Calculated properties

r²SCAN run on tetragonal C2 La1 Mn2 (space group I4/mmm, No. 139) finished: cell volume (Z = 2) = 129.7 Å³